First-principles data

## CsYbGaS3 (Cmcm)
r²SCAN+rVV10 results
nearest neighbours (Ga–S): 2.25 Å
nearest neighbours (Yb–S): 2.75 Å
nearest neighbours (Cs–S): 3.53 Å

## Mn2Ni5Ge (Pbam)
r2SCAN results
nearest neighbours (Ni–Ge): 2.44 Å
nearest neighbours (Mn–Ni): 2.47 Å